First-principles data

A Pt vacancy defect (Vac_{Pt}) in C4N4PtRb2 in Imma, no. 74 (equilibrated with the crystal's decomposition phases) was studied in r2SCAN with HSE06 band edges, where its formation energy with Fermi level at valence band top (charge +2) equals 1.03 eV, its formation energy with Fermi level at valence band top (charge +1) equals 2.25 eV, its formation energy with Fermi level at valence band top (charge 0) equals 4.43 eV, its formation energy with Fermi level at valence band top (charge -1) equals 8.19 eV and its formation energy with Fermi level at valence band top (charge -2) equals 11.83 eV. P on O's site in HfZrO4 in P21 (site 2a at 0.43 0.14 0.37, in the growth that favours it most) was studied in r2SCAN with HSE06 band edges (remark: further charges may be stable), where its formation energy with Fermi level at valence band top (charge +3) equals -4.32 eV, its formation energy with Fermi level at valence band top (charge +2) equals -1.21 eV, its formation energy with Fermi level at valence band top (charge +1) equals 1.18 eV, its formation energy with Fermi level at valence band top (charge 0) equals 4.48 eV and its formation energy with Fermi level at valence band top (charge -1) equals 7.59 eV.